Calculated properties

According to DFT (PBEsol), FeRh7 (I4/mmm) has a cell volume V of 212.7 Å³, a number of formula units Z of 2 and a volume per atom of 13.30 Å³.